DFT results

| Formula | Space group | Method | Result |
|---|---|---|---|
| Zr₂Pd₂Al | P4/mbm | DFT-r2SCAN | energy above hull 57 meV/atom; cohesive energy 5.33 eV/atom; states at Fermi level 0.56 per eV per atom; unenhanced Sommerfeld coefficient 6.60 mJ/(mol K²); density 7.56 g/cm³ |
| MgPdPtGa | F4̄3m | DFT-r2SCAN | energy above hull 25 meV/atom; cohesive energy 4.34 eV/atom; states at Fermi level 0.38 per eV per atom; unenhanced Sommerfeld coefficient 3.56 mJ/(mol K²); density 11 g/cm³; formation energy with spin-orbit coupling -0.738 eV/atom |
| La2Pt3AgSn4 | P-4m2 | DFT-r2SCAN | energy above hull 18 meV/atom; cohesive energy 4.96 eV/atom; states at Fermi level 0.41 per eV per atom; unenhanced Sommerfeld coefficient 9.7 mJ/(mol K²); density 10.42 g/cm³; formation energy with spin-orbit coupling -0.858 eV/atom |
| Pt₂SnBi | Pmmn | DFT-r2SCAN | energy above hull 3 meV/atom; cohesive energy 4.67 eV/atom; states at Fermi level 0.42 per eV per atom; unenhanced Sommerfeld coefficient 3.92 mJ/(mol K²); density 13.76 g/cm³; formation energy with spin-orbit coupling -0.366 eV/atom |
| RuIrPdPt | P4mm | DFT-r2SCAN | energy above hull 17 meV/atom; cohesive energy 5.83 eV/atom; states at Fermi level 0.88 per eV per atom; unenhanced Sommerfeld coefficient 8.28 mJ/(mol K²); density 17.08 g/cm³; formation energy with spin-orbit coupling -0.031 eV/atom |
| CaBe2Ge2-type YIr₂Si₂ | - | DFT-r2SCAN | isochoric heat capacity (50 K) 32.0 J/(mol K); isochoric heat capacity (100 K) 67.5 J/(mol K); isochoric heat capacity (200 K) 100.5 J/(mol K); isochoric heat capacity (298 K) 112.5 J/(mol K); isochoric heat capacity (600 K) 121.5 J/(mol K); isochoric heat capacity (1000 K) 123.5 J/(mol K) |
| MnPd₃Al | Cmcm | DFT-r2SCAN | energy above hull 60 meV/atom; cohesive energy 4.48 eV/atom; states at Fermi level 0.40 per eV per atom; unenhanced Sommerfeld coefficient 4.65 mJ/(mol K²); density 9.13 g/cm³ |
| ordered Hf₀.₅Zr₀.₅O₂ | Cmmm | DFT-PBEsol | lowest optical phonon at the zone centre (negative if imaginary) 109.8 cm⁻¹; mean linear thermal expansion coefficient at 300 K 2.236 10⁻⁶/K; mean Grüneisen parameter at 300 K 0.565; heat capacity at constant pressure at 300 K 58.11 J/(mol K); entropy at 298.15 K 60.33 J/(mol K) |